Q: What does r2SCAN+rVV10 give for HfTe2 [P63/mmc]?
A: The cell volume (6 atoms) is 185.8 Å³.

Q: What does hybrid DFT (HSE06) give for D0a TaNi3?
A: The cell volume (8 atoms) is 95.58 Å³.

Q: What does PET-OMAD-S (machine-learned potential) give for chalcopyrite LiGaTe2?
A: The cell volume (Z = 4) is 468.8 Å³.

Task: estimate the r2SCAN+rVV10 result for C6H6N10O8 [P-1].
Answer: cell volume (60 atoms) 581.4 Å³

Q: What does r2SCAN+SOC give for LaInGaSn [Pmmm]?
A: The cell volume is 102.3 Å³, the number of formula units Z is 1 and the volume per atom is 25.59 Å³.

Q: What does r2SCAN+D4 give for As4TeSeS3 [P-1]?
A: The cell volume (Z = 2) is 501.1 Å³.

Q: What does DFT (r2SCAN) give for TiCrAl [Amm2]?
A: The cell volume is 374.2 Å³ and the number of atoms in the cell is 24.

Task: estimate the DFT (PBE) result for Li15Mg2Ge2 [R-3m].
Answer: cell volume (hexagonal axes, 57 atoms) 1001 Å³

Q: What does hybrid DFT (HSE06) give for Tl2HgSnTe4 [I-42m]?
A: The cell volume is 541.9 Å³, the number of formula units Z is 2 and the volume per atom is 33.87 Å³.

Task: estimate the PBE0 result for MgGa2S4 [C2/c].
Answer: cell volume 1782 Å³ and number of formula units Z 12

Q: What does DFT-LDA give for Ca2SiO4 [C2/c]?
A: The cell volume is 357.8 Å³, the number of atoms in the cell is 28 and the volume per atom is 12.78 Å³.

Task: estimate the DFT (r2SCAN) result for Mg2Al [Cmcm].
Answer: cell volume 239.6 Å³, number of formula units Z 4 and volume per atom 19.97 Å³

Q: What does Stillinger-Weber (force field) give for Hg6ZnSeTe6 [R3m]?
A: The cell volume (hexagonal axes, Z = 3) is 1345 Å³.

Q: What does DFT (r2SCAN) give for Na2AuCuSe2 [C2/m]?
A: The cell volume is 304.1 Å³ and the number of formula units Z is 2.

Task: estimate the DFT (r2SCAN) result for Mn2Rh [Cmcm].
Answer: cell volume 167.3 Å³ and number of atoms in the cell 12

Q: What does DFT (PBE) give for HgZn5S6 [P3m1]?
A: The cell volume (12 atoms) is 255.7 Å³ and the volume per atom is 21.31 Å³.

Q: What does DFT (PBE) give for Zn2SSe [P3m1]?
A: The cell volume (4 atoms) is 87.36 Å³ and the volume per atom is 21.84 Å³.

Task: estimate the OFR2 result for ThCr2Si2-type SrRh2As2.
Answer: cell volume 195.0 Å³ and number of formula units Z 2

Q: What does r2SCAN+U give for BaFe2O4 [Cmc21]?
A: The cell volume (Z = 8) is 872.5 Å³.

Task: estimate the r2SCAN+D3(BJ) result for LiCdSb [F-43m].
Answer: cell volume 291.0 Å³ and number of atoms in the cell 12

Q: What does SevenNet-0 (machine-learned potential) give for ScIn2GaO6 [R3]?
A: The cell volume (hexagonal axes) is 364.1 Å³, the number of formula units Z is 3 and the volume per atom is 12.14 Å³.

Q: What does r2SCAN+rVV10 give for TiRuS3 [R-3]?
A: The cell volume (hexagonal axes, 30 atoms) is 493.8 Å³.

Q: What does DFT (r2SCAN) give for Zr2IrSi [P21/m]?
A: The cell volume (8 atoms) is 149.9 Å³.

Task: estimate the DFT (PBEsol) result for GaAl5P3Sb3 [Pmm2].
Answer: cell volume 292.5 Å³ and number of formula units Z 1